Calculated properties

[HSE] Na2HfBr6 [P-31m, no. 162]: calculated lowest direct bandgap = 4.45 eV, calculated band gap in the presence of spin-orbit coupling = 4.24 eV, calculated minimum direct band gap with spin-orbit coupling = 4.29 eV
[r²SCAN] Ti2MnSi3 [P63/mmc, no. 194] (remark: metallic, and in good metals electrons carry most of the heat): bulk/shear modulus ratio = 1.48, P-wave velocity VP = 8.00 km/s, transverse acoustic velocity = 4.76 km/s, average sound velocity = 5.27 km/s, Debye temperature θD = 667 K, theoretical minimum κL = 1.8 W m-1 K-1
[r2SCAN+SOC] Ag3PO4 [P-43n], electrons (remark: The undoped crystal's own electrons and holes change the coefficient by 10 μV/K or more up to 10¹⁸ per cm³ at 600 K and up to 10¹⁹ at 900 K, and the second set's often at heavier doping and lower temperature too. Those values hang on the gap, and on giving electrons and holes the same relaxation time. r2SCAN usually makes a gap too narrow. HSE06 gives these bands a gap of 1.76 eV): maximum PF/τ at 300 K = 2.6 ×10¹⁰ W/(m K² s), maximum PF/τ at 600 K = 7.2 ×10¹⁰ W/(m K² s), maximum PF/τ at 900 K = 13 ×10¹⁰ W/(m K² s)
[r2SCAN+rVV10] In(TeO3)Cl [P21/c], neutral Te vacancy, Te-rich: formation energy E_f = 6.6 eV
[r²SCAN] Ho3Pd2Ga9 [Immm]: holmium 5d occupation number per atom = 2.2, occupied Ho 5d band centre relative to EF = -3.11 eV, palladium 4d occupation number per atom = 9.2, occupied Pd 4d band centre relative to EF = -4.00 eV, gallium 4s occupation number per atom = 1.0, occupied Ga 4s band centre relative to EF = -7.54 eV
[r²SCAN] LaNb2N3 [Immm, no. 71]: elastic stiffness constant C11 = 323 GPa, elastic stiffness constant C12 = 88.9 GPa, elastic stiffness constant C13 = 146 GPa, elastic stiffness constant C22 = 544 GPa, elastic stiffness constant C23 = 167 GPa, elastic stiffness constant C33 = 442 GPa
[r²SCAN] YMgPd2 [Fm-3m, no. 225]: reflectance at a wavelength of 450 nm = 31 %, reflectance at a wavelength of 550 nm = 52 %, reflectance at a wavelength of 633 nm = 58 %, reflectance at a wavelength of 650 nm = 68 %
[r2SCAN+rVV10] Sn3GeSe4 [Pm, no. 6], [010] axis strained uniaxially by -1.5%: cell volume per atom = 26 Å3/atom
[r2SCAN+rVV10 shifted to the HSE06 gap] K3Y3ZrSe8 [R-3m]: calculated E_onset − Eg = 0.20 eV, lowest photon energy with direct absorption coefficient α_dir ≥ 10 μm⁻¹ = 3.06 eV, 589 nm absorption coefficient due to k-conserving transitions = 0.00 per μm, theoretical maximum power conversion efficiency of a 0.5 μm thick solar cell from direct absorption = 12.9 %
[r2SCAN+rVV10] AgP2BiSe6 [R-3, no. 148], 2D form, 1-layer: cleavage energy = 0.3 J/m^2
[r2SCAN with HSE06 band edges] Cs3ZnH5 [I4/mcm, no. 140], Cu in an interstitial position: number of unpaired electrons per defect of charge +1 = 0.00, number of unpaired electrons per defect of charge 0 = 1, number of unpaired electrons per defect of charge -1 = 0.00
[r2SCAN+rVV10] KUI2Br8 [P-1, no. 2]: energy above the hull (EAH) = 42 meV atom⁻¹, crystal binding energy relative to isolated atoms = 2.84 eV per atom, mass per unit volume = 4.06 g cm⁻³, energy of formation including the spin-orbit interaction = -1.048 eV per atom
[r²SCAN] Mo2C (10-10) [P-31m, no. 162], a half layer of Mo2C termination above Mo2C: outward displacement of the outermost C atoms relative to the slab centre = 0.00 Å, outward displacement of the outermost Mo atoms relative to the slab centre = -0.25 Å
[r²SCAN] CsTbP4O12 [P21, no. 4]: oxygen 2p occupation number per atom = 5.0, band center ε_2p − E_VBM of occupied O states = -2.75 eV
[GGA-PBEsol] RbKNaP [P63mc, no. 186]: second-order elastic constant C13 = 10.25 GPa, second-order elastic constant C33 = 21.91 GPa, second-order elastic constant C44 = 10.23 GPa, ν_VRH = 0.250, polycrystalline longitudinal elastic wave velocity vl = 3.601 km/s, transverse acoustic velocity vT in polycrystalline form = 2.078 km/s
[r2SCAN+rVV10] MgBeB4C4 (010) [Cm, no. 8]: surface ionization potential (IP) = 4.8 eV